Simulation summary

formula	space group	case	method	remark	result
monoclinic Ge2Os	C2/m, #12	-	r2SCAN+rVV10, corrected for spin-orbit coupling	-	formation energy per atom -0.06 eV atom⁻¹
tetragonal Ga2MgTi	P4/mmm, #123	-	AM05	-	density of electronic states g(E) within roughly 0.2 eV on either side of the Fermi level 0.370 states/eV per atom; mean magnitude of the group velocity on the Fermi surface 5.310 10⁵ m/s
monoclinic CdPSSe2	C2/m, #12	-	r2SCAN+rVV10	-	formation energy per atom -0.46 eV atom⁻¹
cubic CdLi2Sb(110) slab	Fm-3m, #225	7.1 Å thick layer	LDA	-	density of electronic states g(E) within roughly 0.2 eV on either side of the Fermi level 0.301 states/eV per atom
LaZnAl2Ga	I4mm	-	HSE03	-	density of electronic states g(E) within roughly 0.2 eV on either side of the Fermi level 0.200 states/eV per atom
Hf3ZrN3	I-43m	-	r2SCAN	-	net spin moment with SOC 0.26 μB per formula unit
hexagonal BCo6Sn4	P63/mmc, #194	-	r2SCAN	-	average Co Bader charge -0.20 e; average Sn Bader charge 0.39 e; average B Bader charge -0.35 e
triclinic C19H13N	P-1, #2	-	r2SCAN+rVV10	-	ΔE_hull 168 meV/atom; cohesive energy (E_coh) 5.48 eV atom⁻¹; density 1.41 g cm⁻³
tetragonal Al2Pd5Ta	I4/mmm, #139	-	r2SCAN	-	Ta atomic magnetic moment μ(Ta) 0.10 Bohr magnetons
monoclinic Rb3Sb2ScSe6	C2/m, #12	-	r2SCAN+rVV10	-	Rb 4p electron count per atom (filled states) 6.0; Rb 4p-band center vs. VBM (occupied states) -11.29 eV; Sc 3d electron count per atom (filled states) 1.6; Sb 5s electron count per atom (filled states) 1.9; Sb 5s-band center vs. VBM (occupied states) -8.02 eV; Sb 5p electron count per atom (filled states) 2.4
tetragonal H4O9P2V	P4/ncc, #130	-	r2SCAN+U shifted to the HSE06 gap	-	n_⊥c (λ = 589 nm) 1.64; n (E ∥ c, λ = 589 nm) 1.76
orthorhombic CoF8Li5	Cmmm, #65	-	r2SCAN+U	-	CBM effective mass 16.00 mₑ
In2Ti2O7	C2/m	-2% biaxial strain in the (001) plane	PBEsol	-	lowest optical phonon frequency at Γ (imaginary shown as negative) 89.81 cm-1
hexagonal N2WZn	P63mc, #186	conduction electrons	r2SCAN with spin–orbit coupling	The undoped crystal's own electrons and holes change the coefficient by 10 μV/K or more up to 10²⁰ per cm³ at 300 K, up to 10²⁰ at 600 K and up to 10²⁰ at 900 K, and the second set's often at heavier doping and lower temperature too. Those values hang on the overlap, and on giving electrons and holes the same relaxation time. r2SCAN can close a real gap. HSE06 gives these bands a gap of 0.35 eV	peak thermoelectric power factor per relaxation time at 300 K 16 ×10¹⁰ W/(m K² s); peak thermoelectric power factor per relaxation time at 600 K 47 ×10¹⁰ W/(m K² s); peak thermoelectric power factor per relaxation time at 900 K 81 ×10¹⁰ W/(m K² s)
PbEu2I6	R-3m	-	r2SCAN+rVV10	-	electron effective mass in the ab plane 0.30 mₑ
orthorhombic CrMgS4Y	Imma, #74	600 K	r2SCAN	-	cubic anharmonic force as a percentage of the harmonic force at classical thermal displacements 26; Γ_4ph as a percentage of Γ_total for heat-carrying phonons 14; Wigner coherence term as a percentage of total κ_L 8